Computed values

Compound	Space group	Case	Functional	Result
Ruddlesden-Popper Sr₃Cr₂O₇	I4/mmm	-	r2SCAN+U	bulk modulus B 149 GPa
Zn₂Pt₃O₈	C2/m	holes	r2SCAN+SOC	thermopower S with 1e+18 carriers/cm³ at 600 K 728 μV K⁻¹; thermopower S with 1e+19 carriers/cm³ at 600 K 530 μV K⁻¹; thermopower S with 1e+20 carriers/cm³ at 600 K 335 μV K⁻¹; thermopower S with 1e+21 carriers/cm³ at 600 K 159 μV K⁻¹
SrCaNF	R3m	Ca vacancy, in the growth that favours it most	r2SCAN with HSE06 band edges	defect formation energy E^f for a mid-gap Fermi level 3.10 eV
ordered In₀.₂Al₀.₈P₀.₆As₀.₄	Imm2	-	DFT-LDA	volume per atom 22 Å3/atom